First-principles data

When MgTi3N4 [Cmmm] is calculated with r²SCAN, the magnetic moment per formula unit is 0.00 μB.
We ran r²SCAN on Ba4Gd3Y5O15 [Pm] and found that its magnetic moment per formula unit is 0.00 μB.
We ran HSE on T2-MgAl2C2 and found that its magnetic moment per formula unit is 0.00 μB.
When Ba2Mn3As2O2 [I-4m2] is calculated with GGA-PBEsol (remark: another spin order may be lower), the magnetic moment per formula unit is 4.28 μB.
When Cu2IrO5 [P-1] is calculated with r²SCAN, the magnetic moment per formula unit is 0.00 μB.
When YZrNbB6 [R3m] is calculated with r²SCAN, the magnetic moment per formula unit is 0.00 μB.
We ran WC on Co3CuN [Pm-3m] and found that its magnetic moment per formula unit is 4.03 μB.
We ran r²SCAN on Mg4Al2Te7 [P21] and found that its magnetic moment per formula unit is 0.00 μB.
When Mn2NCl [Pna21] is calculated with r²SCAN+U+rVV10, the magnetic moment per formula unit is 0.00 μB.
We ran r²SCAN on Np2Se5 [P42/nmc] (remark: doubtful: the k-mesh, or the interpolation on it, may be too coarse) and found that its magnetic moment per formula unit is 6.20 μB.
We ran r²SCAN on V8Ir [I4/mmm] and found that its magnetic moment per formula unit is 0.82 μB.
When CoNiAg2 [P-6m2] is calculated with r²SCAN (remark: doubtful: two programs disagree under PBEsol; another spin order may be lower), the magnetic moment per formula unit is 2.32 μB.
When Hf5Fe4Al [P4/mmm] is calculated with DFT-LDA, the magnetic moment per formula unit is 0.42 μB.
We ran r²SCAN on Pd2PtNi5 [Cmmm] (remark: another spin order may be lower) and found that its magnetic moment per formula unit is 5.01 μB.
We ran DFT-LDA on Li2Ba6Zn [Fmmm] and found that its magnetic moment per formula unit is 0.00 μB.
We ran HSE on Zr2VC [P63/mmc] (remark: another spin order may be lower) and found that its magnetic moment per formula unit is 1.44 μB.
When Ca7LaCr7SiO32 [I222] is calculated with r²SCAN+U (remark: the magnetic order is undecided), the magnetic moment per formula unit is 1.00 μB.
We ran r²SCAN+U on NaTiF4 [Fdd2] and found that its magnetic moment per formula unit is 1.00 μB.
When Zr2VAs2 [I4/mmm] is calculated with r²SCAN+rVV10, the magnetic moment per formula unit is 0.00 μB.
When TiRh8 [I4/mmm] is calculated with r²SCAN, the magnetic moment per formula unit is 0.00 μB.
When Cu4MnFe3In8O20 [Pmm2] is calculated with r²SCAN+U, the magnetic moment per formula unit is 0.00 μB.
We ran LAK on vanadium dioxide [I4/m] (remark: other calculations of this phase find no net moment) and found that its magnetic moment per formula unit is 1.00 μB.
We ran r²SCAN on NbZnAl2 [I4/mmm] and found that its magnetic moment per formula unit is 0.00 μB.
When InMnGaH6 [P312] is calculated with TASK (remark: another spin order may be lower), the magnetic moment per formula unit is 1.41 μB.